delafossite CuCrO2 by a learned potential, quasi-harmonic to first order, on a structure that the potential relaxed and DFT didn't => average linear thermal expansion coefficient at 300 K (machine-learning potential) 4.7 10⁻⁶/K, linear thermal expansivity α averaged over 300–1000 K with a machine-learned force field 6.3 10⁻⁶/K, average Grüneisen parameter at 300 K from a machine-learning potential 0.81, thermal pressure coefficient at 300 K from a machine-learning potential 2.27 MPa/K, axial thermal expansivity along a at T = 300 K using a machine-learned force field 6.4 10⁻⁶/K, b-axis CTE at 300 K (ML potential) 6.4 10⁻⁶/K